Computed values

formula  symmetry  system  theory  remark  result
Ca3ScIn4  P4/mmm  -  r²SCAN  -  permittivity at 633 nm (ε1) -5.7; permittivity at 633 nm (ε2) 18
RbIF6  R-3m  -  PET-MAD-S 1.6 (machine-learned potential)  -  energy of formation -2.06 eV per atom
K2DyBiSe4  P2/m  -  r²SCAN+rVV10  -  volume 29.2 Å³ per atom
Au3Ag3Al2  P-62m  -  LAK  doubtful: it includes the strain energy of another functional's geometry  energy of formation -0.14 eV per atom
Ba3Mg7Ga4  C2/m  -  r²SCAN  -  mean Bader charge (Ba) 1.07 e; mean Bader charge (Mg) 1.02 e; mean Bader charge (Ga) -2.58 e
Yb2CoOsO6  P-1  -  HSE  -  calculated band gap 0.82 eV
Na4BeCl6  Cc  -  r²SCAN+rVV10  -  energy of formation -1.98 eV per atom
ordered PbZr0.5Ti0.5O3  R3  -  Meep, on r²SCAN with the gap of HSE06  -  efficiency of a flat lens's zone at 532 nm 59 %
VNiAs  P-62m  -  r²SCAN  -  calculated band gap 0.00 eV
SrYCuTe3  Pnma  -  r²SCAN+rVV10  -  electron density of states mass 0.64 m_e; effective density of conduction states at 300 K 1.3e+19 per cm³; distance to the next conduction band 0.21 eV; hole mass 0.56 m_e; hole density of states mass 0.74 m_e; effective density of valence states at 300 K 1.6e+19 per cm³
SrSnSe2  Cm  electrons  r²SCAN + spin-orbit coupling  The undoped crystal's own electrons and holes change the coefficient by 10 μV/K or more up to 10¹⁸ per cm³ at 600 K and up to 10¹⁹ at 900 K, and the second set's often at heavier doping and lower temperature too. Those values hang on the gap, and on giving electrons and holes the same relaxation time. r2SCAN usually makes a gap too narrow. HSE06 gives these bands a gap of 0.62 eV  Seebeck coefficient at 900 K (doping 1e+18 per cm³) -167 μV/K; Seebeck coefficient at 900 K (doping 1e+19 per cm³) -322 μV/K; Seebeck coefficient at 900 K (doping 1e+20 per cm³) -166 μV/K
La2(CN2)NCl  Cmmm  -  r²SCAN  -  mean Bader basin volume (La) 20.4 Å³; mean Bader basin volume (C) 6.8 Å³; mean Bader basin volume (N) 16.7 Å³; mean Bader basin volume (Cl) 30.0 Å³